| Formula | Symmetry | Method | Net magnetic moment [μB per atom] |
|---|---|---|---|
| epsilon-FeO(OH) | Pmn2₁ | r2SCAN+U | 0.00 |
| NbCoB2 | Pnma | r²SCAN | 0.00 |
| cubic KMn₂F₆ | Fm3̄m | r2SCAN+U | 1.00 |
| tetragonal La₂Mn₃IrSi₄ | P4̄m2 | r²SCAN | 0.36 |
| tetragonal CoCu₈ | I4/mmm | LDA | 0.12 |
| Zn2AlO2(AsO4) | Pbcm | r2SCAN+rVV10 | 0.00 |
| monoclinic Np(SO₄)₂ | C2/m | r²SCAN | 0.27 |
| hexagonal TiCuGa | P6̄m2 | r²SCAN | 0.00 |
| rhombohedral PdCo₂RhO₆ | R3 | r²SCAN | 0.30 |
| Mn2NiGe | I-4m2 | r²SCAN | 0.05 |
| triclinic AgAuF₅ | P1̄ | r²SCAN | 0.00 |
| triclinic ordered Na₀.₅Li₀.₅VMoO₆ | P1 | r2SCAN+rVV10 | 0.00 |